Formula	Space group	System	Functional	Result
hexagonal TiCo₆Ge₆	P6/mmm	-	r2SCAN	magnetic moment 0.0 μB per atom
ThB2O5	C2/c	electrons	HSE06 + spin-orbit coupling	Seebeck coefficient at 300 K (doping 1e+18 per cm³) -394 μV/K; Seebeck coefficient at 300 K (doping 1e+19 per cm³) -205 μV/K; Seebeck coefficient at 300 K (doping 1e+20 per cm³) -68 μV/K